First-principles data

We ran r2SCAN+U on the cobalt manganese oxide CoMn2O5 (No. 9) and found that its formation energy is -1.63 eV/atom. As measured, InTe (I4/mcm) has a formation enthalpy of -17.2 kcal/mol (298 K). When indium monotelluride (InTe) (No. 58) is calculated with r²SCAN (remark: doubtful: it relaxed to a cell whose proportions differ from the given one's by over 8%), the formation energy is -0.41 eV/atom. When Hg3Cd4Te6I2 (Cm) is calculated with r2SCAN+rVV10, the formation energy is -0.38 eV/atom. Experiment gives Mn2Sb (P4/nmm) a formation enthalpy of -7.8 kcal/mol (298 K). We ran GGA-PBEsol on dimanganese antimonide (Mn2Sb) (No. 129) (remark: not the ground state) and found that its formation energy is 0.14 eV/atom. Measurements on CdSnP2 (I-42d) find a formation enthalpy of -89.8 kJ/mol. When chalcopyrite cadmium tin phosphide (No. 122) is calculated with r²SCAN, the formation energy is -0.18 eV/atom. When intermetallic Ba2PdPt3Ga4 (No. 115) is calculated with r²SCAN, the formation energy is -0.85 eV/atom. When the potassium copper silver carbide K3Cu2AgC6 (No. 12) is calculated with GGA-PBEsol (remark: doubtful: it relaxed to a cell whose proportions differ from the given one's by over 8%), the formation energy is 0.38 eV/atom. We ran r²SCAN on a random solid solution of Sc0.5Mg0.5Pd3 (No. 221) and found that its formation energy is -0.67 eV/atom. When SrB4O7 (Pmn21) is measured, the formation enthalpy is -3332.6 kJ/mol, or -2.8783 eV/atom (orthorhombic, 298 K). We ran r²SCAN on strontium tetraborate (SrB4O7) (No. 31) and found that its formation energy is -2.82 eV/atom. When Tl2(SH)Cl (P21/m) is calculated with r2SCAN+rVV10, the formation energy is -0.65 eV/atom. In the lab, B2S3 (P21/c) shows a formation enthalpy of -60.3 kcal/mol, or -0.523 eV/atom (298.15 K, crystalline). When boron sulfide-I is calculated with HSE, the formation energy is -0.47 eV/atom. When Zn3Hg3Se5Te (C2/m) is calculated with BLYP (remark: doubtful: it includes the strain energy of another functional's geometry), the formation energy is -0.22 eV/atom. When SnPbHgO2Cl2 (No. 8) is calculated with revTPSS (remark: doubtful: it includes the strain energy of another functional's geometry), the formation energy is -1.01 eV/atom. We ran r²SCAN on intermetallic Ta3Zn (No. 123) and found that its formation energy is 0.00 eV/atom. We ran r²SCAN on the lead tin iodide Pb2SnI6 (No. 166) (remark: doubtful: it includes the strain energy of another functional's geometry) and found that its formation energy is -0.85 eV/atom. When LiAgAl2Se3Te (No. 1) is calculated with LDA (remark: doubtful: it includes the strain energy of another functional's geometry), the formation energy is -0.72 eV/atom. We ran r2SCAN+rVV10 on ordered Ta0.25Nb0.75S2 (No. 166) and found that its formation energy is -1.18 eV/atom. We ran PET-OMat-S (machine-learned potential) on the tantalum zirconium vanadium nitride Ta2Zr3VN6 (No. 187) and found that its formation energy is -1.37 eV/atom. We ran HSE on the tungsten aluminum carbide WAl2C2 (No. 194) (spin polarization neglected) and found that its formation energy is -0.08 eV/atom. We ran r²SCAN on intermetallic Ru3Cu4Co (No. 38) and found that its formation energy is 0.28 eV/atom. We ran r²SCAN on Sc5InSb2Te4 (P1) and found that its formation energy is -1.10 eV/atom. We ran r²SCAN on Zr3AgO (Pm-3m) and found that its formation energy is -1.11 eV/atom. We ran r²SCAN on the strontium gold germanide Sr2Au2Ge (No. 12) and found that its formation energy is -0.74 eV/atom. We ran r2SCAN+rVV10 on the thallium plutonium bromide TlPuBr4 (No. 12) and found that its formation energy is -1.56 eV/atom.